Calculated properties

At the PBE level, rhombohedral BP (boron monophosphide) in No. 166 shows a volume of the unit cell (hexagonal axes, 12 atoms) of 141.6 Å³.

At the r2SCAN level, orthorhombic NbSrO₃ shows a volume of the unit cell of 261.6 Å³ and a number of atoms in the cell of 20.

At the SevenNet-0 (machine-learned potential) level, cubic LaSrNaTeO₆ in No. 216 shows a volume of the unit cell (40 atoms) of 546.3 Å³ and a volume per atom of 13.66 Å³.

At the r2SCAN level, tetragonal BeNi₂V in No. 123 shows a volume of the unit cell (4 atoms) of 40.44 Å³ and a volume per atom of 10.11 Å³.

At the r2SCAN+rVV10 level, Ca12P6N in R-3 shows a volume of the unit cell (hexagonal axes) of 1516 Å³, a number of atoms in the cell of 57 and a volume per atom of 26.59 Å³.

At the r2SCAN level, orthorhombic TiZr₈ in No. 51 shows a volume of the unit cell of 404.8 Å³ and a number of formula units Z of 2.

At the LDA level, hcp Au in P63/mmc shows a volume of the unit cell of 33.73 Å³, a number of atoms in the cell of 2 and a volume per atom of 16.86 Å³.

At the HISS level, trigonal InHgMoF₆ in No. 149 shows a volume of the unit cell of 210.3 Å³ and a number of atoms in the cell of 9.

At the SCAN+rVV10 level, orthorhombic P₂S₃ (diphosphorus trisulfide) in No. 62 shows a volume of the unit cell of 411.2 Å³ and a number of formula units Z of 4.

According to r2SCAN+U, NiCr2ZrO6 in Pc has a volume of the unit cell (80 atoms) of 808.0 Å³.

According to PET-OMat-S (machine-learned potential), Y2Cu3Si in R-3m has a volume of the unit cell (hexagonal axes, 18 atoms) of 305.8 Å³ and a volume per atom of 16.99 Å³.

According to HSE12s, orthorhombic La₂BaO₄ in No. 63 has a volume of the unit cell (Z = 4) of 509.2 Å³.

At the r2SCAN level, monoclinic NbLuCa₂O₆ in No. 14 shows a volume of the unit cell of 255.6 Å³ and a number of formula units Z of 2.

According to r2SCAN, orthorhombic Ti₃ZrSi₈ in No. 38 has a volume of the unit cell of 356.8 Å³ and a number of formula units Z of 2.

At the r2SCAN+U level, monoclinic MoV₂O₅ in No. 12 shows a volume of the unit cell (16 atoms) of 184.6 Å³.

At the PBEsol level, tetragonal AuNb₃ in No. 129 shows a volume of the unit cell of 139.1 Å³ and a number of atoms in the cell of 8.

At the r2SCAN level, tetragonal FeK₃O₂ in No. 92 shows a volume of the unit cell (Z = 4) of 532.3 Å³.

At the PET-OMat-S (machine-learned potential) level, tetragonal LaAlGe (lanthanum aluminum germanide) in No. 109 shows a volume of the unit cell (12 atoms) of 284.0 Å³.

At the MACE-MPA-0 (machine-learned potential) level, orthorhombic Fe₄ScLuC₄ in No. 22 shows a volume of the unit cell (Z = 4) of 425.7 Å³.

According to MACE-MPA-0 (machine-learned potential), orthorhombic Rh₂Ru in No. 71 has a volume of the unit cell (6 atoms) of 84.63 Å³.

According to HSE06+D3, orthorhombic CsGeB₃O₇ in No. 33 has a volume of the unit cell (48 atoms) of 647.5 Å³.

At the HSE06 level, orthorhombic GaGe₈As in No. 44 shows a volume of the unit cell (20 atoms) of 460.8 Å³.

At the r2SCAN level, Al7Si in Fm-3m shows a volume of the unit cell of 499.2 Å³ and a number of atoms in the cell of 32.

According to PET-OMat-S (machine-learned potential), B2NAs in P3m1 has a volume of the unit cell (4 atoms) of 39.67 Å³ and a volume per atom of 9.917 Å³.

According to r2SCAN, hexagonal Al₉Co₂K in No. 191 has a volume of the unit cell (Z = 1) of 210.1 Å³.

At the PBEsol+SOC level, W (wolfram) shows a volume of the unit cell of 31.12 Å³ and a number of atoms in the cell of 2.

At the PBEsol level, cubic In₂Ge in No. 225 shows a volume of the unit cell of 310.9 Å³ and a number of atoms in the cell of 12.

At the r2SCAN+rVV10 level, scheelite lutetium orthoniobate shows a volume of the unit cell (24 atoms) of 281.8 Å³ and a volume per atom of 11.74 Å³.

According to PBEsol, NpFe2 in Fd-3m has a volume of the unit cell of 314.5 Å³, a number of atoms in the cell of 24 and a volume per atom of 13.11 Å³.

At the SevenNet-0 (machine-learned potential) level, tetragonal Zr₂AlLiO₆ in No. 123 shows a volume of the unit cell of 135.8 Å³, a number of atoms in the cell of 10 and a volume per atom of 13.58 Å³.

According to PBE, rhombohedral indium(II) selenide has a volume of the unit cell (hexagonal axes) of 403.3 Å³, a number of formula units Z of 6 and a volume per atom of 33.61 Å³.

At the optB88-vdW level, rhombohedral HfS₂ (hafnium(IV) sulfide) in No. 166 shows a volume of the unit cell (hexagonal axes) of 200.5 Å³, a number of atoms in the cell of 9 and a volume per atom of 22.28 Å³.